compound, space group, system, measured, theory, remark, result
tetragonal RuO2, P42/mnm, -, "highest zone-centre phonon 716 cm⁻¹ (rutile, single crystal, B2g, highest of Raman-active modes only, Raman scattering)", DFT (PBEsol), without LO-TO splitting, highest optical phonon frequency at Γ 716 cm⁻¹
Zr6Al7B16, P-3m1, -, -, r2SCAN meta-GGA, -, formation energy per atom -0.60 eV atom⁻¹
AlB2-type LuB2, P6/mmm, -, -, "PBEsol, quasi-harmonic to first order", -, direction-averaged linear CTE at room temperature from PBEsol 6.2 ppm/°C; PBEsol mean coefficient of linear thermal expansion (CLTE) between 300 and 1000 K 7.9 ppm/°C; mode-averaged Grüneisen parameter at room temperature calculated with the PBEsol functional 1.26; PBEsol thermal pressure coefficient at room temperature 3.39 MPa/K
Na2BaVO4F, I4/mcm, -, -, r2SCAN meta-GGA, -, volumetric mass density 4.10 g cm⁻³; signed distance to the hull of all other phases (positive above) 17 meV atom⁻¹; cohesive energy 5.19 eV atom⁻¹
monoclinic W3MoS6Se2, Cm, +0.8% uniaxial strain along [001], -, PBE+D3(BJ), -, calculated band gap 0.79 eV
Tl2PdCl3F, Amm2, -, -, r²SCAN+rVV10, -, effective mass of electrons 1.01 m_0
LiCrS2, R-3m, -, "LiCrS2 (phase not stated): ordered moment 2.26 μB (for Cr, 4.2 K)", r2SCAN meta-GGA, -, largest site-resolved magnetic moment 2.80 Bohr magnetons; μ_0M_s 0.00 T; energy by which FM order is favored over the best competing order -1 meV per magnetic atom
spinel CdY2Se4, -, -, -, HSE06 hybrid DFT, -, calculated lowest direct bandgap 1.48 eV
tetragonal AuCsBr3, -, -, -, PBE0, -, formation energy per atom -0.99 eV atom⁻¹
AgCl, R3m, -, "AgCl (Fm-3m): cohesive energy 2.82 eV per atom (heats of formation); AgCl (cerargyrite, Fm-3m): density 5.6 g/cm³", r2SCAN meta-GGA, -, volumetric mass density 5.12 g cm⁻³; signed distance to the hull of all other phases (positive above) 35 meV atom⁻¹; cohesive energy 2.69 eV atom⁻¹
orthorhombic Mo3C2, Pmn21, -, Mo3C2 (phase not stated): formation enthalpy -0.133 eV/atom, r2SCAN meta-GGA, -, formation energy per atom -0.06 eV atom⁻¹
Nb2CSn MAX phase, -, -, -, DFT (PBEsol), -, V/N 15.6 Å³ per atom
orthorhombic Bi2PCl2I, Pmn21, "isolated sheet, 2 layers", -, SevenNet-l3i5+D3(BJ) (machine-learned potential), -, cleavage energy 0.34 J/m²
hexagonal Cu3TlS2, P63/mmc, -, -, r2SCAN meta-GGA, -, ε_elec from r2SCAN 6.24
Tl4TeO5, P-1, -, -, r²SCAN+rVV10, -, volumetric mass density 9.42 g cm⁻³; signed distance to the hull of all other phases (positive above) -6 meV atom⁻¹; cohesive energy 3.60 eV atom⁻¹
tetragonal Cu2BaS2, I4/mmm, -, Cu2BaS2 (phase not stated): band gap 2.3 eV, DD-r²SCANH with spin-orbit coupling, -, calculated band gap 1.47 eV
monoclinic KZnBH4Cl2, P21/m, -, -, HSE06 hybrid DFT, -, calculated lowest direct bandgap 6.54 eV
rocksalt SrSe, Fm-3m, -, -, DFT (PBE), -, effective mass of electrons 0.36 m_0
monoclinic Y4CI5, C2/m, -, -, "r²SCAN+rVV10, from the Fermi surface", -, mean plasma frequency 1.61 eV
TbWC2, Pnma, -, -, r2SCAN meta-GGA, 4f moments left out, magnetic moment 0.00 μ_B/atom
bcc Rb, -, -, "shear modulus 0.91 GPa (bcc, 298 K, annealed), Young's modulus 2.35 GPa (bcc), C11 2.96 GPa (cubic, single crystal, 170 K), C12 2.45 GPa (single crystal, 298 K)", DFT-LDA, -, DOS near EF (about ±0.2 eV) 0.889 states/eV per atom; mean magnitude of the group velocity on the Fermi surface 7.026 10⁵ m/s; arithmetic mean of the Voigt and Reuss shear moduli 0.95 GPa; VRH Young's modulus 2.62 GPa; elastic stiffness coefficient c11 3.87 GPa; elastic stiffness coefficient c12 3.53 GPa
orthorhombic RhReW, Ama2, -, -, r2SCAN meta-GGA, -, volumetric mass density 17.76 g cm⁻³; signed distance to the hull of all other phases (positive above) 155 meV atom⁻¹; cohesive energy 6.99 eV atom⁻¹; electronic DOS g(EF) 0.86 per eV per atom
tetragonal HgCa2Ba2, I4/mmm, -, -, "r²SCAN, from the optical spectrum", -, Drude plasma energy ħω_p 2.77 eV
triclinic Hf2Mg3O7, P-1, -, -, HSEsol, -, magnetic moment 0.00 μ_B/atom